Computed values

With r2SCAN+rVV10, we obtain for MnCoNi2Te8 [C2/m] (remark: not the ground state) a density of 7.326 g/cm³, a mean distance to the nearest neighbour of 2.565 Å, a lattice constant a of 11.02 Å, a lattice constant b of 7.732 Å, a lattice constant c of 8.631 Å and a β of the conventional cell of 129.5 °.
With r2SCAN+rVV10, we obtain for the tetragonal Ti5Si4(001)/tetragonal TiSb2(110) interface a work of separation of 2.72 J/m², a shortest distance across of 2.50 Å and a contact potential of -1.17 eV.
Calculations on CsHg2S2Br [Pmmn] with r2SCAN+rVV10 yield a quadrupole coupling size (Br) of 26.6 MHz and a highest NQR line (Br) of 13.4 MHz.
With DFT-r2SCAN, we obtain for Sb6O7(SO4)2 [Ccc2] an electrons per atom (filled shells, Sb 5s) of 1.6, a band centre from the valence band top (filled shells, Sb 5s) of -5.77 eV, an electrons per atom (filled shells, Sb 5p) of 1.4, a band centre from the valence band top (filled shells, Sb 5p) of -3.66 eV, an electrons per atom (filled shells, O 2p) of 4.9 and a band centre from the valence band top (filled shells, O 2p) of -3.31 eV.
With Meep, on r2SCAN, we obtain for La2NiPtO6 [P21/c] (gap: own) a mask's difference in best focus between two pitches of 14.7 nm and a contrast of the mask's dense lines of 99.9 %.
Calculations on CeV2O5 [Cmcm] with r2SCAN+U yield a nearest neighbours (V–O) of 1.88 Å and a nearest neighbours (Ce–O) of 2.39 Å.
Calculations on K2ZrF6 [Cmcm] with DFT-HSE06 yield an electronic permittivity of 2.18, a refractive index of 1.48, a birefringence of 0.018, a reflectance below the gap of 0.037 and an electronic polarisability of 8.73 Å³ per formula unit. In the lab, K2ZrF6 (monoclinic, C2/c) shows a refractive index of 1.465.
With r2SCAN with HSE06 band edges, we obtain for Nb on Ti's site in Zr5Ti7O24 [Pc] (site 2a at 0.35 0.08 0.75) a transition level above valence band (+1/0) of 4.11 eV and a transition level below conduction band (+1/0) of 0.73 eV.
Calculations on HfAl3C2N2 [C2/m] with DFT (LDA) yield a density of states within about 0.2 eV of the Fermi level of 0.273 states/eV per atom.
Calculations on melt-quenched amorphous Hf0.61Zr0.21La0.18O1.91 with r2SCAN+rVV10 (remark: a learned potential made the glass; this method failed its lab check; its conductivities tend to be low) yield a Allen-Feldman thermal conductivity (600 K) of 0.935 W/(m K).
Calculations on LiCoSbO4 [Imma] with DFT-r2SCAN yield a free path beyond which half of the heat is carried at 300 K by the Boltzmann equation in r2SCAN of 53.2 nm and a share of the heat-carrying phonons' scattering that is by four-phonon collisions at 300 K by the Boltzmann equation in r2SCAN of 3.9 %.
With r2SCAN+rVV10, we obtain for Pb6S5 [C2/m] a states at the Fermi level per eV per atom of its element (Pb 6s) of 0.005, a states at the Fermi level per eV per atom of its element (Pb 6p) of 0.065 and a states at the Fermi level per eV per atom of its element (S 3p) of 0.015.